Calculated properties

compound & space group & system & functional & median free path (heat carriers) [nm] & median speed (heat carriers) [km/s] & median lifetime (heat carriers) [ps] \\
\hline
GaGeAsS & P3m1 & at 600 K & r²SCAN+rVV10 & 38 & 2.4 & 14 \\